* Ge4AsTe4 (Cm, no. 8): HSE06 with spin-orbit coupling band gap with spin-orbit coupling in HSE06 0.44 eV, spin splitting at the valence edge in HSE06 175 meV, spin splitting at the conduction edge in HSE06 27 meV, linear coefficient of the conduction edge's spin splitting in HSE06 0.79 eV Å, share of Rashba's pattern in the conduction edge's spins in HSE06 91 %, share of the conduction edge's spins on one axis in HSE06 69 %